Calculated properties

HSE gives HfPdFeGa in F-43m (remark: not the ground state) a mean density of states in a window of roughly ±0.2 eV centred on EF of 0.435 states/eV per atom, a degree of spin polarisation around EF of -7.97 %, a G_VRH of 53.63 GPa, a polycrystalline Young's modulus (Hill) of 142.3 GPa, an elastic tensor component C11 of 187.3 GPa and an elastic tensor component C12 of 111.2 GPa.
r²SCAN predicts that CaY2F8 in P4/mmm has a bandgap (r2SCAN, SOC not included) of 7.63 eV.